First-principles data

Compound	Space group	Theory	CIELAB lightness L*	Redness (a*)	b*	C*$_{ab}$
CaLaPt2	Amm2	r2SCAN	74	0.00	-2	2
Pt$_5$CaP$_2$	Immm	r2SCAN	74	1	3	3
filled skutterudite Os$_4$LaAs$_{12}$	-	r2SCAN	73	1	-3	3
Ca4Al5	P63/mmc	r2SCAN	80	1	2	2
SrCa2Mg2In2	R-3m	r2SCAN	80	-2	4	5
Al$_3$Ni$_2$Tm	P6/mmm	r2SCAN	75	-6	6	8
CdCu$_2$Sc$_3$	P4/mmm	r2SCAN	70	3	3	5
AlGaCu$_4$TiSc	P4/mmm	r2SCAN	69	7	-2	7
Zr$_3$HfC$_2$Se$_2$	P3m1	r2SCAN	72	4	10	11
GaAu$_5$Mg	P4/mmm	r2SCAN	91	-2	11	11
CaNi2Sn	P63/mmc	r2SCAN	73	-4	0.00	4
Zr2VN2	C2/m	r2SCAN	76	0.00	0.00	0.00
ErFe₂B₂	#139	r2SCAN	78	-2	3	4
Mo$_3$Rb$_2$As$_3$	P-6m2	r2SCAN+rVV10	72	-1	1	2
ZnAg$_2$MgBa	Imm2	r2SCAN	86	-3	6	7
PtSi	R-3m	r2SCAN	81	-1	9	9
In$_8$Au$_2$Pt$_3$	Cmmm	r2SCAN	84	1	2	2
RhLi$_4$H$_5$	I4/mmm	r2SCAN	58	10	26	28
Zn$_4$Ag$_2$Mn	Cmmm	r2SCAN	84	3	-4	5
Pd6Au5In	Cmmm	r2SCAN	82	0.00	5	5
FeCo2	Cmcm	r2SCAN	77	1	-1	1
Bi$_4$Ni$_3$La$_3$	I-43d	r2SCAN	73	0.00	0.00	0.00
Ba$_2$Ge$_3$	Cmcm	r2SCAN	67	1	-5	5
GaAgPdMg	F-43m	r2SCAN	83	28	32	43